Task: estimate the DFT-r2SCAN result for As1 Mg1 Mn2 N1 [#63] (remark: doubtful: a missing or small moment may come from starting with too little spin, or none).
Answer: unit-cell volume 241.9 Å³ and number of formula units Z 4

Task: estimate the DFT-r2SCAN result for PtGa [P213].
Answer: unit cell volume 119.2 Å³ and number of atoms in the cell 8

Task: estimate the DFT-PBEsol result for Cs1 Li2 O4 Rb1 Si1 [#2].
Answer: volume of the conventional unit cell (18 atoms) 264.9 Å³

Q: What does DFT-PBE give for La2 O6 Pt1 Sn1 [#148]?
A: The unit cell volume (hexagonal axes) is 431.6 Å³, the number of formula units Z is 3 and the volume per atom is 14.39 Å³.

Task: estimate the r²SCAN+rVV10 result for Hg4 Mg1 Te5 [#119].
Answer: cell volume V 689.0 Å³ and number of atoms in the cell 20

Task: estimate the DFT-r2SCAN result for Ga1 Ni1 Zr1 [#189].
Answer: conventional cell volume (9 atoms) 140.0 Å³

Task: estimate the DFT-r2SCAN result for Al4 Co1 Fe1 [#12].
Answer: conventional cell volume 151.1 Å³ and number of atoms in the cell 12

Task: estimate the DFT-r2SCAN result for Hf5 Ti1 [#189].
Answer: conventional cell volume (Z = 1) 129.2 Å³ and volume per atom 21.53 Å³

Task: estimate the PET-MAD-S 1.6 (machine-learned potential) result for Hf1 Si4 Ti3 [#31].
Answer: unit cell volume 245.7 Å³, number of formula units Z 2 and volume per atom 15.36 Å³

Q: What does DFT-HSE06 give for Se2 Si1 [#92] (remark: doubtful)?
A: The volume of the unit cell is 262.8 Å³ and the number of atoms in the cell is 12.

Task: estimate the PET-MAD-S 1.6 (machine-learned potential) result for Y3CuSe6 [P-1].
Answer: conventional cell volume (10 atoms) 254.1 Å³

Task: estimate the SevenNet-0 (machine-learned potential) result for O6 Sc1 Ta1 Zr1 [#102].
Answer: unit-cell volume (Z = 2) 226.2 Å³

Task: estimate the PET-MAD-S 1.6 (machine-learned potential) result for C1 Ge1 Si2 [#186].
Answer: conventional cell volume 121.2 Å³, number of atoms in the cell 8 and volume per atom 15.15 Å³

Task: estimate the DFT-r2SCAN result for KScMo2O8 [P-3m1].
Answer: unit cell volume 208.3 Å³ and number of formula units Z 1

Task: estimate the WC result for ZrNb7N8 [Cmmm].
Answer: conventional cell volume 346.5 Å³ and number of formula units Z 2

Task: estimate the DFT-PBEsol result for Ag8Al7HfTe16 [I-4].
Answer: cell volume V (64 atoms) 1935 Å³

Task: estimate the DFT-r2SCAN result for Ga1 Mn4 V3 [#123].
Answer: unit cell volume (Z = 1) 108.1 Å³ and volume per atom 13.51 Å³

Q: What does DFT-HSE06 give for Mo1 O6 W1 [#19]?
A: The unit cell volume is 539.5 Å³ and the number of formula units Z is 4.

Task: estimate the DFT-r2SCAN result for MoCoSi [P-62m].
Answer: volume of the unit cell 113.1 Å³ and number of atoms in the cell 9

Task: estimate the DFT (LDA) result for Au2 Cd3 [#164].
Answer: volume of the unit cell (Z = 1) 99.65 Å³

Q: What does SevenNet-l3i5 (machine-learned potential) give for Ge3Si5 [Pm]?
A: The cell volume is 172.1 Å³ and the number of formula units Z is 1.

Q: What does r²SCAN+U give for Br4 Cs2 O2 Pu1 [#14]?
A: The unit-cell volume (Z = 2) is 619.0 Å³.

Q: What does PET-OMat-S (machine-learned potential) give for Al1 Co2 O4 [#227]?
A: The unit cell volume (Z = 8) is 562.2 Å³.

Task: estimate the r²SCAN+rVV10 result for Ag18 Bi5 Se18 W1 [#1].
Answer: conventional cell volume (Z = 1) 986.2 Å³ and volume per atom 23.48 Å³